DFT results

| crystal | symmetry | system | method | remark | result |
|---|---|---|---|---|---|
| AlCr4 | No. 166 | - | DFT (r2SCAN) | - | largest atomic moment 2.48 μB; magnetisation 0.00 T; lead of parallel spins over the best other order -300 meV per magnetic atom |
| P42/mnm IrO2(100) on top of Cmcm CaSO4(100) | - | - | r²SCAN+rVV10 with HSE06 band edges | this method failed a lab check: a barrier's change between two metals on one substrate | electron barrier 4.99 eV; hole barrier 3.22 eV |
| WC-type NNb | No. 187 | - | DFT (r2SCAN) | - | rms displacement at 298 K (Nb, c) 0.037 Å; rms displacement at 298 K (Nb, perpendicular to c) 0.040 Å; rms displacement at 298 K (N, c) 0.055 Å; rms displacement at 298 K (N, perpendicular to c) 0.057 Å |
| AlO8RbSe2 | No. 164 | pressurized to 8 GPa | mTASK | - | mean electron mass 0.58 electron masses |